DFT results

Sr4RhNbO8 (Cmmm) / r²SCAN / Cv (T = 50 K) 59 J/(mol K) / Cv (T = 100 K) 144 J/(mol K) / Cv (T = 200 K) 241 J/(mol K) / Cv (T = 298 K) 286 J/(mol K) / Cv (T = 600 K) 329 J/(mol K) / Cv (T = 1000 K) 342 J/(mol K)
Ti6Ga2C (111) surface (Fm-3m), 4.7 Å thick / PBEsol+DMFT / electronic specific heat coefficient 56.430 mJ/(mol K²)
PuSe2Cl4 (P-1) / r²SCAN+rVV10 / E_hull 135 meV/atom / E_coh per atom 3.45 eV per atom / density of states at the Fermi level 0.81 per eV per atom / unenhanced Sommerfeld coefficient γ 13.37 mJ/(mol K²) / mass density 4.24 g/cm^3 / ΔHf (incl. SOC) -1.402 eV per atom
Zr6FeCo5 (Cmmm) / r²SCAN / E_hull 13 meV/atom / E_coh per atom 5.48 eV per atom / density of states at the Fermi level 0.53 per eV per atom / unenhanced Sommerfeld coefficient γ 15.0 mJ/(mol K²) / mass density 7.54 g/cm^3
Sr3Cr2S8 (R-3m) / PBEsol+DMFT / electronic specific heat coefficient 43.86 mJ/(mol K²)
YSc2Se4 (Cmcm) / r²SCAN / E_hull 30 meV/atom / E_coh per atom 5.19 eV per atom / density of states at the Fermi level 0.47 per eV per atom / unenhanced Sommerfeld coefficient γ 7.84 mJ/(mol K²) / mass density 5.04 g/cm^3
Ca2ScHfBi4 (P2/m) / r²SCAN+rVV10 / E_hull 10 meV/atom / E_coh per atom 3.95 eV per atom / density of states at the Fermi level 0.25 per eV per atom / unenhanced Sommerfeld coefficient γ 4.72 mJ/(mol K²) / mass density 7.98 g/cm^3 / ΔHf (incl. SOC) -0.764 eV per atom
NbMnAu2 (P4/mmm) / r²SCAN / E_hull 67 meV/atom / E_coh per atom 4.33 eV per atom / density of states at the Fermi level 0.55 per eV per atom / unenhanced Sommerfeld coefficient γ 5.16 mJ/(mol K²) / mass density 13.37 g/cm^3 / ΔHf (incl. SOC) -0.236 eV per atom